First-principles data

r2SCAN gives tetragonal Cd4OF6 in No. 137 an average electron effective mass of 0.38 m0.
r2SCAN predicts that cubic NH4BPO4F in No. 198 has an average electron effective mass of 0.57 m0.
r²SCAN+rVV10 gives rhombohedral sodium neptunium iodide (NaNpI6) in No. 148 an average electron effective mass of 3.60 m0.
r²SCAN+rVV10 gives monoclinic CaSn2GeTe4 in No. 10 an average electron effective mass of 0.14 m0.
r²SCAN+U predicts that triclinic zinc nickel technetium oxide (ZnNiTcO4) in No. 1 has an average electron effective mass of 5.80 m0.
r2SCAN predicts that ZnSnO3 in Amm2 has an average electron effective mass of 0.27 m0.
HSE06 predicts that monoclinic Na2LiI3Br6 in No. 12 has an average electron effective mass of 0.39 m0.
vdW-DF-cx predicts that tetragonal Y2O2Te in No. 139 ((110) biaxial strain, ε = +2%) (remark: doubtful) has an average electron effective mass of 1.87 m0.
r²SCAN+rVV10 predicts that C32H36N8O2Tl2 in P-1 has an average electron effective mass of 9.30 m0.
r2SCAN gives Na3BiSc2Se6 in C2/m an average electron effective mass of 1.50 m0.
r²SCAN+rVV10 predicts that cubic sodium thallium rhodium chloride (NaTl2RhCl6) in No. 225 has an average electron effective mass of 0.79 m0.
r2SCAN predicts that orthorhombic lanthanum bismuth scandium oxide (LaBiSc2O6) in No. 31 (constrained to the LaBiIn2O6 lattice) has an average electron effective mass of 1.19 m0.
r2SCAN gives MgCd(AsO4)F in C2/c an average electron effective mass of 0.37 m0.
r²SCAN+U predicts that orthorhombic FeAsO4 in No. 31 has an average electron effective mass of 21.00 m0.
r²SCAN+U predicts that PrCoIrO6 in P312 has an average electron effective mass of 11.00 m0.
r²SCAN+U+rVV10 predicts that trigonal magnesium manganese bromide (Mg2MnBr6) in No. 162 has an average electron effective mass of 3.60 m0.